Computed values

At the G₀W₀@r2SCAN level, GaO (space group P63/mmc) shows a theoretical fundamental band gap from G₀W₀ of 2.41 eV. At the G₀W₀@r2SCAN level, monoclinic B1 La1 O6 W1 (space group P2₁, no. 4) (atoms: as cut) shows a theoretical fundamental band gap from G₀W₀ of 6.31 eV.